Calculated properties

## R-3m Ca2Pt3O8(0001) on P63mc ZnO(10-10)
r2SCAN+rVV10 with HSE06 band edges results
valence offset (film less substrate): 0.176 eV
conduction offset (film less substrate): 0.616 eV

## BaPbO3(121) grown on cubic ZrO2(110)
r2SCAN+rVV10 with HSE06 band edges results
valence offset (film less substrate): 0.325 eV
conduction offset (film less substrate): -4.15 eV

## InP(110) grown on cubic CdSe(110)
r2SCAN+rVV10 with HSE06 band edges results
valence offset (film less substrate): 0.355 eV
conduction offset (film less substrate): 0.347 eV

## Cu2ZnSnS4(100) grown on CaMoO4(001)
r2SCAN+rVV10 with HSE06 band edges results
valence offset (film less substrate): 2.84 eV
conduction offset (film less substrate): -0.65 eV

## I-42d AgGaSe2(101) on I-42d CuInSe2(101)
r2SCAN+rVV10 results
remark: not checked against measurements
valence offset (film less substrate): -0.55 eV
conduction offset (film less substrate): 0.26 eV

## rhombohedral Al2O3(0001) grown on Sr3V2O8(0001)
r2SCAN+rVV10 with HSE06 band edges results
valence offset (film less substrate): -0.336 eV
conduction offset (film less substrate): 2.63 eV

## Ia-3 Gd2O3(110) on I-42d CuAlS2(110)
r2SCAN+rVV10 with HSE06 band edges results
remark: 4f levels left out
valence offset (film less substrate): -2.62 eV
conduction offset (film less substrate): -0.365 eV

## P63mc AlN(10-10) on R-3c TeO3(10-11)
r2SCAN+rVV10 with HSE06 band edges results
valence offset (film less substrate): 1.82 eV
conduction offset (film less substrate): 4.32 eV